First-principles data

At the r²SCAN+U level, Sr2MnTiO5 [Ima2] shows an elastic constant (C44) of 63.6 GPa, an elastic constant (C55) of 63.1 GPa and an elastic constant (C66) of 67.6 GPa.
At the r2SCAN level, monoclinic La2Y3Rh2 [C2/m] shows an elastic constant (C44) of 22.3 GPa, an elastic constant (C55) of 18.6 GPa, an elastic constant (C66) of 24.7 GPa, an elastic constant (C15) of 2.4 GPa, an elastic constant (C25) of -1.8 GPa and an elastic constant (C35) of -3.4 GPa.
At the r²SCAN+rVV10 level, rhombohedral MoTeSe [R3m] shows an elastic constant (C11) of 155 GPa, an elastic constant (C12) of 37.7 GPa, an elastic constant (C13) of 14.4 GPa, an elastic constant (C33) of 43.8 GPa, an elastic constant (C44) of 16.8 GPa and an elastic constant (C14) of 3.8 GPa.
At the r2SCAN level, LaYSb2O8 [I-4] shows an elastic constant (C16) of 34.8 GPa.
According to r2SCAN, monoclinic Bi5Rh2O12 [C2/m] has an elastic constant (C44) of 44.4 GPa, an elastic constant (C55) of 45.9 GPa, an elastic constant (C66) of 51.6 GPa, an elastic constant (C15) of 14.3 GPa, an elastic constant (C25) of -2.6 GPa and an elastic constant (C35) of -7.4 GPa.
At the r2SCAN level, orthorhombic WMo3B4 [Imm2] shows an elastic constant (C11) of 586 GPa, an elastic constant (C12) of 211 GPa, an elastic constant (C13) of 204 GPa, an elastic constant (C22) of 586 GPa, an elastic constant (C23) of 210 GPa and an elastic constant (C33) of 586 GPa.
According to r2SCAN, NZP-type CaHf4(PO4)6 has an elastic constant (C11) of 148 GPa, an elastic constant (C12) of 41.5 GPa, an elastic constant (C13) of 76.7 GPa, an elastic constant (C33) of 134 GPa, an elastic constant (C44) of 63.3 GPa and an elastic constant (C14) of -11.3 GPa.
At the r2SCAN level, Y2CoNiSn4 [Pm] shows an elastic constant (C11) of 114 GPa, an elastic constant (C12) of 45.8 GPa, an elastic constant (C13) of 62.4 GPa, an elastic constant (C22) of 133 GPa, an elastic constant (C23) of 73.8 GPa and an elastic constant (C33) of 141 GPa.
According to r2SCAN, cubic Cd4Al6O12Te [I-43m] has an elastic constant (C11) of 140 GPa, an elastic constant (C12) of 90.8 GPa and an elastic constant (C44) of 41.3 GPa.
According to r²SCAN+rVV10, monoclinic Ba2ZnAsN [P21/m] has an elastic constant (C11) of 78.7 GPa, an elastic constant (C12) of 28.2 GPa, an elastic constant (C13) of 34.5 GPa, an elastic constant (C22) of 108 GPa, an elastic constant (C23) of 27.8 GPa and an elastic constant (C33) of 77.6 GPa.
At the r²SCAN+rVV10 level, orthorhombic GaTiSe3 [Pnma] shows an elastic constant (C44) of 14.4 GPa, an elastic constant (C55) of 21.1 GPa and an elastic constant (C66) of 16.6 GPa.
According to r2SCAN, orthorhombic Sc2CuGa3 [Pmm2] has an elastic constant (C11) of 121 GPa, an elastic constant (C12) of 59.7 GPa, an elastic constant (C13) of 57.4 GPa, an elastic constant (C22) of 204 GPa, an elastic constant (C23) of 62.4 GPa and an elastic constant (C33) of 209 GPa.
At the r2SCAN level, orthorhombic Y3SiS2 [Immm] shows an elastic constant (C11) of 154 GPa, an elastic constant (C12) of 26.3 GPa, an elastic constant (C13) of 68.1 GPa, an elastic constant (C22) of 212 GPa, an elastic constant (C23) of 25.9 GPa and an elastic constant (C33) of 152 GPa.
At the r2SCAN level, hexagonal BaFe2In9 [P6/mmm] shows an elastic constant (C11) of 84.9 GPa, an elastic constant (C12) of 43.8 GPa, an elastic constant (C13) of 26.0 GPa, an elastic constant (C33) of 76.2 GPa and an elastic constant (C44) of 33.3 GPa.
According to r2SCAN, monoclinic RbCuPdSe5 [P21/m] has an elastic constant (C44) of 7.6 GPa, an elastic constant (C55) of 18.2 GPa, an elastic constant (C66) of 16.3 GPa, an elastic constant (C15) of 2.7 GPa, an elastic constant (C25) of 7.3 GPa and an elastic constant (C35) of -3.4 GPa.
According to r2SCAN, Mn4RhS8 [C2/m] has an elastic constant (C44) of 45.7 GPa, an elastic constant (C55) of 29.5 GPa, an elastic constant (C66) of 50.1 GPa, an elastic constant (C15) of -8.1 GPa, an elastic constant (C25) of -2.6 GPa and an elastic constant (C35) of -11.2 GPa.